DFT results

Crystal  Symmetry  Case  Theory  Result
Mn4GaSe8  F-43m  -  r2SCAN meta-GGA  Mn 3d PDOS at E_F (states/eV/Mn atom) 0.21; Ga 4s PDOS at E_F (states/eV/Ga atom) 0.033; Ga 4p PDOS at E_F (states/eV/Ga atom) 0.048; Se 4p PDOS at E_F (states/eV/Se atom) 0.25
Cs3FeBr5  I4/mcm  -  r2SCAN+U+rVV10  local magnetic moment on Fe 3.54 μ_B
CdZn2In2O6  R3m  -  HSE06 hybrid DFT  a 3.447 angstrom; c lattice constant 43.17 angstrom; mass density 6.377 g/cc; mean NN distance 2.043 angstrom; min. O–1NN distance 1.942 angstrom; largest O–ligand distance in the first coordination shell 2.190 angstrom
larnite (Ca2SiO4)  -  N atom occupying an O lattice site (NO), Wyck. 4e, frac. coords [0.33, 0.75, 0.31]  r2SCAN with HSE06 band edges  PL band width W(300 K) for electron capture by the 0 state 0.77 eV